Simulation summary

RuSe5Y6 in C2/m
functional: DFT-HSE06
largest unsigned sphere-projected magnetic moment among ruthenium sites: 0.19 Bohr magnetons

C13H15N5O2S in P-1
functional: r²SCAN+rVV10 shifted to the HSE06 gap
threshold energy for direct absorption of 1 per micrometer: 3.89 eV
calculated onset–gap separation (E_onset − E_gap): 0.00 eV
threshold energy for direct absorption of 10 per micrometer: 4.17 eV
direct-transition absorption coefficient α(589 nm): 0.00 per μm
limiting efficiency of a 0.5-micrometre-thick solar cell based on the direct absorption spectrum: 0.1 %

HO2Yb in P21/m
functional: DFT-r2SCAN
magnetic moment per atom: 0.00 μB per atom

Sr2SnSe4 in Ama2
functional: QSGW
minimum direct band gap (QSGW): 3.84 eV

Mo5Zr in C2/m
functional: DFT-r2SCAN
λ at the reflectance dip: 400 nm
reflectivity at the dip: 56 %

CaCrCoC2 in I-4m2, spins up-up-down
functional: DFT-r2SCAN
average DOS within approximately ±0.4 eV of the Fermi level: 0.437 states/eV per atom
spin polarization P close to the Fermi level: 0.12 %

chalcopyrite As2GeMg, Ge antisite on the Mg site
functional: DFT-HSE06
double donor level (2+/1+) above Ev: 0.87 eV
double donor level (2+/1+) below Ec: 0.66 eV
donor level (1+/0) above Ev: 1.07 eV
donor level (1+/0) below Ec: 0.45 eV

F2NpO2 in R-3m
functional: DFT-HSE06
calculated 1L band gap: 3.60 eV

Al2O3–PbO glass (56.2 mol% Al2O3, 43.8 mol% PbO)
functional: DFT-r2SCAN
remark: a learned potential made the glass
static dielectric constant ε0: 11.7

CsF6KRu in Cm
functional: DFT-r2SCAN
energy above hull (E_hull): 20 meV atom⁻¹
E_coh: 4.04 eV per atom
volumetric mass density: 4.15 g/cm³

AgGaSc (100) surface in Immm, 6.7-Å-thick slab
functional: DFT-PBEsol
WF: 4.29 eV

C6Ta3Ti2W in P-3m1
functional: DFT-r2SCAN
formation energy from the elements: -0.72 eV per atom

beta-BFe (210) surface in Pnma
functional: DFT-r2SCAN
r2SCAN-calculated energy of nondissociative adsorption of NH3: -0.98 eV

BaMg2O8P2 in R-3
functional: Boltzmann equation in r²SCAN
wave-like tunneling fraction of the lattice thermal conductivity at 300 K from the Boltzmann transport equation with r2SCAN: 6.84 %
anisotropy factor κ_lat(max)/κ_lat(min) at T = 300 K from the BTE with the r2SCAN meta-GGA: 2.63
minimum over directions of the lattice thermal conductivity κl at 300 K from r2SCAN Boltzmann transport: 2.23 W/(m·K)
mean relative phonon linewidth at 300 K (BTE, r2SCAN): 1.78 %
average κL (r2SCAN, 300 K): 4.65 W/(m·K)

LaLuS3 in Cmcm
functional: r²SCAN shifted to the HSE06 gap
refractive index n (λ → ∞): 2.54
high-frequency relative permittivity: 6.43
refractive index at a wavelength of 589 nm: 2.71
birefringence Δn at long wavelengths: 0.065
birefringence at 589 nm: 0.086
threshold energy for direct absorption of 1 per micrometer: 2.67 eV

C26H32N6NiO8 in P-1
functional: r²SCAN+rVV10
opposite-spin valence band edge below the VBM: 0.31 eV
spin splitting between the conduction band edges: 0.32 eV